PbAt2, sheet, two layers, turned 180°, At over Pb by r²SCAN+rVV10+SOC => binding energy of the two layers 0.220 J/m²